Computed values

| Crystal | Method | Shortest film–substrate distance [Å] | Interface dipole Δ [eV] |
|---|---|---|---|
| Co$_2$Si(100) (Pnma)/SnTe(100) (Fm$\bar{3}$m) interface | r2SCAN+rVV10 | 2.45 | -0.26 |